| Formula | Space group | Method | Capacity on filling it with Li [mAh/g] |
|---|---|---|---|
| Magnéli phase V5O9 | P-1 | r2SCAN+U | 66 |